When Sr2Cu3AuGe4 in P-4m2 is calculated with r²SCAN, the mean Bader charge (Sr) is 1.39 e, the mean Bader charge (Cu) is -0.22 e, the mean Bader charge (Au) is -0.83 e and the mean Bader charge (Ge) is -0.32 e. We ran r²SCAN on SrRhAlSi2 in I-4m2 and found that its mean Bader charge (Sr) is 1.32 e, its mean Bader charge (Rh) is -1.07 e, its mean Bader charge (Al) is 1.89 e and its mean Bader charge (Si) is -1.07 e. When Cs3LaP2S8 in P21 is calculated with r²SCAN+rVV10, the mean Bader charge (Cs) is 0.83 e, the mean Bader charge (La) is 1.95 e, the mean Bader charge (P) is 1.61 e and the mean Bader charge (S) is -0.96 e. When monoclinic AuBiSb2 in C2/m is calculated with r²SCAN+rVV10, the mean Bader charge (Au) is -0.61 e, the mean Bader charge (Bi) is 0.44 e and the mean Bader charge (Sb) is 0.08 e.